Simulation summary

[DFT (r2SCAN)] Ag3GaAl3 (P63/m): electrons per atom (filled shells, Al 3p) = 2.2, band centre from the Fermi level (filled shells, Al 3p) = -4.58 eV
[DFT (r2SCAN)] tetragonal MoSc2 (#129): plasma frequency = 2.75 eV, rms Fermi velocity = 2.88 ×10⁵ m/s, resistivity times mean free path = 19.9 ×10⁻¹⁶ Ω m², lowest plasma frequency = 1.90 eV, highest plasma frequency = 3.09 eV, resistivity times mean free path along best axis = 16.2 ×10⁻¹⁶ Ω m²
[DFT (r2SCAN)] orthorhombic CoV5 (#65): magnetisation = 0.037 T, spin polarisation at Fermi level = 27 %
[r²SCAN+U shifted to the HSE06 gap] orthorhombic Al2FeTeO8 (#65): refractive index at long wavelengths = 2.15, electronic permittivity = 4.62, refractive index at 589 nm = 2.24, birefringence at long wavelengths = 0.270, birefringence at 589 nm = 0.336, Abbe number = 15
[r²SCAN+rVV10] triclinic CuBi2F12 (#2): volume = 13.2 Å³/atom
[PET-OMat-S (machine-learned potential)] orthorhombic HgZn3Se2Te2 (#38) (remark: without LO-TO splitting): highest zone-center phonon frequency = 180 cm-1
[DFT (r2SCAN)] tetragonal CuPt2Nb (#139): unscreened plasma energy of free electrons = 3.18 eV, least unscreened plasma energy over polarisations = 3.04 eV, lowest plasmon = 13.26 eV, sunlight absorbed by an opaque piece = 45 %, daylight through a 10 nm film = 17 %, width of hyperbolic range = 0.00 eV
[DFT (r2SCAN)] monoclinic Ga4Pd7Co (#11): largest atomic moment = 1.74 μB, magnetisation = 0.00 T, size of the spin polarisation at Fermi level = 0.00 %, lead of parallel spins over the best other order = -53 meV per magnetic atom
[DFT (r2SCAN)] orthorhombic Nb3Ti3Si4 (#38): unscreened plasma energy of free electrons = 2.87 eV, least unscreened plasma energy over polarisations = 2.30 eV, lowest plasmon = 19.43 eV, sunlight absorbed by an opaque piece = 45 %, daylight through a 10 nm film = 26 %, width of hyperbolic range = 0.00 eV
[DFT (r2SCAN)] tetragonal ordered Mg4In0.5Ga2.5 (#82): unscreened plasma energy of free electrons = 4.80 eV, least unscreened plasma energy over polarisations = 4.63 eV, lowest plasmon = 12.36 eV, plasmonic quality −ε1/ε2 at 633 nm = 1.5, sunlight absorbed by an opaque piece = 17 %, daylight through a 10 nm film = 17 %
[r²SCAN+rVV10] monoclinic C30H30Fe2N6O11 (#5): mean Bader charge (N) = -1.34 e, mean Bader charge (H) = 0.09 e, mean Bader charge (Fe) = 1.83 e, mean Bader charge (C) = 0.50 e, mean Bader charge (O) = -1.23 e
[hybrid DFT (HSE06)] Sb2AsS2 (C2/m), Ni substituting for Sb (3-fold site), 1 in 12 (remark: doubtful: a hybrid seldom loses a moment, so this one has probably kept a false state from its start): theoretical gap between filled and empty levels = 0.000 eV, net spin moment of the cell = 0.000 μB, largest spin moment on one atom = 0.000 μB
[r²SCAN+U] monoclinic CrAgSrF6 (#14): field gradient Vzz (Ag) = -6.13 ×10²¹ V/m², field gradient's asymmetry (Ag) = 0.72, field gradient Vzz (Sr) = 5.30 ×10²¹ V/m², field gradient's asymmetry (Sr) = 0.34, quadrupole coupling size (Sr) = 39.1 MHz, highest NQR line (Sr) = 6.45 MHz
[DFT (r2SCAN)] hexagonal AuPt (#187): net magnetic moment = 0.00 μB/atom
[r²SCAN+rVV10] glassy Al0.31Ta0.26Hf0.23La0.2O1.88 (remark: a learned potential made the glass): density = 6.77 g/cm³
[CHGNet 0.3.0 (machine-learned potential)] orthorhombic CeSI (#61), (001) surface, 11.1 Å film: surface energy = 0.39 J/m2
[DFT (r2SCAN)] monoclinic Ag2Pd8Y (#12): reflectance (450 nm) = 56 %, reflectance (550 nm) = 59 %, reflectance (633 nm) = 59 %, reflectance (650 nm) = 59 %
[DFT (r2SCAN)] rhombohedral Mo6LiS8 (#148): wavelength (dip in reflectance) = 570 nm, reflectance (dip in reflectance) = 38 %
[SevenNet-0+D3(BJ) (machine-learned potential)] monoclinic SnIrTe (#14): formation energy = -0.42 eV/atom
[DFT (r2SCAN)] tetragonal Pb3Ge2Sn (#119), -1.5% biaxial strain in the (001) plane: volume = 33.6 Å³/atom
[DFT (r2SCAN)] tetragonal Nb5Ge3 (#140): states at the Fermi level = 0.41 per eV per atom
[DFT (PBEsol)] tetragonal WY2 (#139), at 4 GPa (remark: doubtful: it relaxed to a cell whose proportions differ from the given one's by over 8%): lowest optical phonon at the zone centre (negative if imaginary) = 110.9 cm⁻¹
[DFT (r2SCAN)] CaYIn4 (Pmmm): interband ε2 (0.5 eV) = 74, interband ε2 (0.75 eV) = 43, interband ε2 (1 eV) = 25, interband ε2 (1.25 eV) = 23, interband ε2 (1.5 eV) = 22, interband ε2 (2 eV) = 27
[r²SCAN+rVV10] monoclinic Ga2PtBr8 (#12): distance to the next valence band = 0.00 eV
[DFT (r2SCAN)] WGe2 (Pnma): theoretical band gap = 0.00 eV
[DFT (r2SCAN)] hexagonal Ti (#194) (remark: metallic, and in good metals electrons carry most of the heat): bulk over shear modulus = 2.50, longitudinal sound speed = 6.04 km/s, transverse sound speed = 3.09 km/s, mean sound speed = 3.46 km/s, Debye temperature = 397 K, minimum lattice thermal conductivity = 1.0 W/(m K); vs expt.: Ti (hcp, P63/mmc): Debye temperature = 425 K (calorimetric, low-temperature limit, critically evaluated); Ti (phase not stated): longitudinal speed of sound = 6070 m/s, or 6.07 km/s (polycrystal, 293 K, isotropic, unbounded solid), transverse speed of sound = 3125 m/s, or 3.125 km/s (polycrystal, 293 K, isotropic, unbounded solid)
[r²SCAN with HSE06 band edges] 4H-SiC (#186), Ru-for-C substitution, site 2a at 0 0 0.19: zero phonon line (electron capture at charge +1) = 2.30 eV, emission width at 300 K (electron capture at charge +1) = 0.58 eV
[DFT (r2SCAN)] hexagonal In3CuPt2Sc3 (#189): wavelength (dip in reflectance) = 430 nm, reflectance (dip in reflectance) = 45 %
[r²SCAN+rVV10 with HSE06 band edges] Cu2ZnGeSe4(101) on a rhombohedral Al2O3(01-12) substrate: valence offset (film less substrate) = 3.45 eV, conduction offset (film less substrate) = -3.95 eV
[DFT (r2SCAN)] Zr2TaAg (Pmmm): mean Bader charge (Zr) = 1.00 e, mean Bader charge (Ta) = -0.91 e, mean Bader charge (Ag) = -1.10 e
[DFT (r2SCAN)] orthorhombic WTa (#74): resistivity times mean free path along worst axis = 11.0 ×10⁻¹⁶ Ω m²
[r²SCAN+rVV10] triclinic Fr3Te2Se2 (#2): field gradient Vzz (Te) = 74.6 ×10²¹ V/m², field gradient's asymmetry (Te) = 0.59, field gradient Vzz (Se) = 55.1 ×10²¹ V/m², field gradient's asymmetry (Se) = 0.28